First-principles data

r²SCAN predicts that Ba4Mg (space group I4/mmm) has a ħω of the lowest plasmon of 6.99 eV, a Q_LSP (−ε′/ε″) at 633 nm of 0.44, an opaque-surface solar absorptance α_sol of 45 % and a visible transmittance T_vis at a film thickness of 10 nm of 50 %. r²SCAN+rVV10 predicts that rock salt NpBi has a ħω of the lowest plasmon of 10.67 eV, an opaque-surface solar absorptance α_sol of 60 %, a visible transmittance T_vis at a film thickness of 10 nm of 36 % and an average interband ε₂ between 800 and 2500 nm of 13.